Computed values

When Li3NiCoMnO6 (C2) is calculated with r2SCAN+rVV10, the atomization energy per atom is 4.88 eV/atom.